First-principles data

According to r2SCAN, Al2C2Sr (space group P-3m1, trigonal) has an E_f of -0.22 eV/atom.
According to r²SCAN+rVV10, O3Rb5Sn (space group C2/m, monoclinic) has an E_f of -1.30 eV/atom.